half-Heusler lithium zinc arsenide; r2SCAN meta-GGA (remark: signs depend on the cell's orientation); piezoelectric strain tensor component d14 13.2 pC/N
RuGe2 (C2/m, #12); r2SCAN meta-GGA; L* (CIELAB colour) 76; colour parameter a* 1; color parameter b* -1; colour coordinate C* (CIELAB) 1